With SevenNet-l3i5 (machine-learned potential), we obtain for AuCu₅Sn₂ (Pmm2) a cell volume V of 123.5 Å³, a number of formula units Z of 1 and a volume per atom of 15.44 Å³.
With PET-OMat-S (machine-learned potential), we obtain for PdNi₅ (C2/m) a volume of the unit cell (12 atoms) of 139.6 Å³ and a volume per atom of 11.63 Å³.